According to DFT (PBEsol), NbCo2Cu (space group I4/mmm) (remark: doubtful) has a c of 6.602 Å.
At the r2SCAN+D3(BJ) level, Al4Se3SH4 (space group P1) (remark: doubtful) shows a c of 11.12 Å.
According to DFT (PBEsol), DyIrSi3 (space group I4mm, #107) (-1% uniaxial strain parallel to [100]) has a c of 9.830 Å, a density ρ of 8.733 g/cc, a ⟨dNN⟩ of 2.471 Å, a shortest Ir–neighbor distance in the first coordination shell of 2.319 Å, a maximum first-shell bond length around iridium of 2.351 Å and a mean lateral strain ε_lat of 0.268 %.
At the r2SCAN meta-GGA level, Sc2CF2 (space group P-3m1, #164) (remark: doubtful) shows a c of 6.695 Å.
According to r2SCAN meta-GGA, Ba2CuInO3S (space group P4/nmm, #129) (remark: doubtful: two programs disagree under PBEsol) has a c of 16.33 Å.
According to r2SCAN meta-GGA, InBP2 (space group R3m, #160) (+2.4% uniaxial strain parallel to [1-100]) has a c of 18.76 Å, a density ρ of 4.203 g/cc, a ⟨dNN⟩ of 2.126 Å, a shortest P–neighbor distance in the first coordination shell of 1.937 Å, a maximum first-shell bond length around phosphorus of 2.287 Å and a mean lateral strain ε_lat of -0.560 %.
According to r2SCAN meta-GGA, Y2BiO2 (space group I4/mmm) (-2.4% biaxial strain in the (100) plane) has a c of 13.17 Å, a density ρ of 7.075 g/cc, a ⟨dNN⟩ of 2.460 Å, a shortest Y–neighbor distance in the first coordination shell of 2.198 Å, a maximum first-shell bond length around yttrium of 2.239 Å and a lattice strain perpendicular to the (100) planes of 2.198 %. Measurements on unstrained Y2BiO2 (ThCr2Si2 type, I4/mmm) find a = 3.873, c = 13.264 Å (polycrystal, nominal O content x = 1.6, excess interstitial O, powder XRD Rietveld).
At the r2SCAN meta-GGA level, Lu3PdNi2 (space group P4/mmm, #123) (+2% biaxial strain parallel to (100)) shows a c of 10.26 Å, a density ρ of 11.04 g/cc, a ⟨dNN⟩ of 2.881 Å, a shortest Lu–neighbor distance in the first coordination shell of 2.861 Å, a maximum first-shell bond length around lutetium of 3.626 Å and a lattice strain perpendicular to the (100) planes of -1.581 %.
At the r2SCAN meta-GGA level, PdAu (space group R-3m, #166) (remark: doubtful: two programs disagree under PBEsol) shows a c of 13.81 Å.
At the HSE06 hybrid DFT level, InMnGaF6 (space group P312) (+3% biaxial strain in the (0001) plane) (remark: doubtful: two programs disagree under PBEsol) shows a c of 5.756 Å, a ⟨dNN⟩ of 2.048 Å, a shortest F–neighbor distance in the first coordination shell of 1.918 Å and a lattice strain perpendicular to the (0001) planes of -3.545 %.
At the r2SCAN meta-GGA level, Hf2Co (space group I4/mcm, #140) shows a c of 5.514 Å, a density ρ of 12.95 g/cc, a ⟨dNN⟩ of 2.675 Å and a mean bond length at the Hf site for 4-fold coordination of 2.675 Å.
At the r2SCAN meta-GGA level, LaIrAs (space group I41md) (-1% biaxial strain in the (100) plane) shows a c of 14.78 Å, a density ρ of 10.22 g/cc, a ⟨dNN⟩ of 2.694 Å, a shortest As–neighbor distance in the first coordination shell of 2.436 Å, a maximum first-shell bond length around arsenic of 2.463 Å and a lattice strain perpendicular to the (100) planes of 1.261 %.
According to r2SCAN meta-GGA, CuAgHgSnTe4 (space group I-4, #82) (+1.5% biaxial strain parallel to (001)) has a c of 12.70 Å, a density ρ of 6.379 g/cc, a ⟨dNN⟩ of 2.676 Å, a shortest Te–neighbor distance in the first coordination shell of 2.583 Å, a maximum first-shell bond length around tellurium of 2.890 Å and a lattice strain perpendicular to the (001) planes of -1.329 %.
At the r2SCAN meta-GGA level, a Cu substitutional on Sn in SnSe (space group I4/m, #87) (substituted fraction x = 1/12) shows a c of 3.948 Å, an average bond length at the dopant site (4 nearest neighbors) of 2.464 Å and a ΔV_atom/V_atom of -2.459 %.